Calculated properties

HSE06+BSE gives Ca2TeCl2 (space group P-3m1) (on the lattice of Sr2TeCl2) a refractive index n at 589 nm with electron-hole interaction of 2.342.